DFT results

r2SCAN+D3(BJ) run on wurtzite AlN (space group P63mc) finished: cell volume = 41.22 Å³, number of atoms in the cell = 4
DFT-r2SCAN run on CaMoN2 (space group P6_3/mmc, #194) finished: cell volume (8 atoms) = 90.38 Å³
DFT-PBE run on Pd2AsI2 (space group R3m) finished: cell volume (hexagonal axes) = 401.8 Å³, number of formula units Z = 3
DFT-r2SCAN run on In2Ga2AsP3 (space group R3m, #160) finished: cell volume (hexagonal axes, 24 atoms) = 572.0 Å³
PET-MAD (a learned potential that was trained on r2SCAN), at its own relaxed structure and not DFT's run on Li2BeF4 (space group R-3) finished: cell volume (hexagonal axes) = 1352 Å³, number of atoms in the cell = 126
DFT-r2SCAN run on Zn3BeO4 (space group I-42m, #121) finished: cell volume (16 atoms) = 165.0 Å³, volume per atom = 10.31 Å³
DFT-r2SCAN run on CaPd2Si (space group Pnma, #62) finished: cell volume = 282.4 Å³, number of formula units Z = 4, volume per atom = 17.65 Å³
HSEsol run on KGaSnSe4 (space group I222, #23) finished: cell volume (14 atoms) = 431.5 Å³